Simulation summary

With r²SCAN, we obtain for ThPtAg (space group Cmcm) a magnetic moment of 0.00 μB/formula unit.
Calculations on the lithium manganese iron fluoride LiMnFeF$_6$ (space group R3) with r2SCAN+U yield a magnetic moment of 0.00 μB/formula unit.
With r2SCAN+rVV10, we obtain for BaIn$_2$S$_2$Te$_2$ (space group Cccm) a magnetic moment of 0.00 μB/formula unit.
Calculations on cubic NNi$_4$ with GGA-PBEsol yield a magnetic moment of 1.39 μB/formula unit.
With r2SCAN+U, we obtain for Mn3O2(BO3) (space group Pbam) a magnetic moment of 0.00 μB/formula unit.
With DFT-LDA, we obtain for CaMgCoGa2 (space group P4/mmm) (remark: doubtful: the smearing may have much effect on the result) a magnetic moment of 0.00 μB/formula unit.
Calculations on BaSrUNiO₆ (space group No. 216) with PBEsol+U (remark: another spin order may be lower) yield a magnetic moment of 2.0 μB/formula unit.
With r²SCAN, we obtain for Fe3Pd (space group Fm-3m) a magnetic moment of 9.22 μB/formula unit.
With HSE, we obtain for MoPt$_2$S$_{12}$Ti$_2$W (space group C2) (remark: another spin order may be lower) a magnetic moment of 2.00 μB/formula unit.
Calculations on post-perovskite CaO$_3$Pt with r²SCAN yield a magnetic moment of 0.00 μB/formula unit.
Calculations on Pr3Ni4Ga4 (space group Immm) with r²SCAN (remark: 4f moments left out) yield a magnetic moment of 0.00 μB/formula unit.
With r²SCAN, we obtain for Cu$_2$GeSTe$_2$ (space group Cmc2$_1$) a magnetic moment of 0.00 μB/formula unit.
With r2SCAN+U, we obtain for the strontium magnesium tungsten oxide Sr$_6$MgW$_4$O$_{18}$ (space group P1) a magnetic moment of 0.00 μB/formula unit.
Calculations on AlLiBr₄ (space group #11) with GGA-PBEsol yield a magnetic moment of 0.00 μB/formula unit.
With r2SCAN+U+rVV10, we obtain for the vanadium molybdenum oxide V$_2$MoO$_7$ (space group P$\bar{1}$) (remark: the magnetic order is undecided) a magnetic moment of 2.0 μB/formula unit.
Calculations on the thallium telluride Tl$_2$Te (space group P6$_3$/mmc) with r2SCAN+rVV10 yield a magnetic moment of 0.00 μB/formula unit.